{"compound": "Zr(CN2)2", "space_group": "P4/nbm", "method": "r²SCAN+rVV10", "density [g/cm³]": 3.56, "energy above competing phases [meV/atom]": 182, "cohesive energy [eV/atom]": 6.29}
{"compound": "C6H6N4O4", "space_group": "P-1, no. 2", "method": "r²SCAN+rVV10", "mean Bader basin volume (C) [Å³]": 8.6, "mean Bader basin volume (H) [Å³]": 3.6, "mean Bader basin volume (O) [Å³]": 14.8, "mean Bader basin volume (N) [Å³]": 10.9}